Simulation summary

Task: estimate the GGA-PBE result for IrSn2 [Fm-3m] (at 2 GPa).
Answer: lowest ω_opt(Γ) (< 0 if imaginary) 146.8 cm-1

Q: What does PET-OMAD-S (machine-learned potential) give for trigonal TiRu3Al2 [#164]?
A: The lowest ω_opt(Γ) (< 0 if imaginary) is 162.0 cm-1.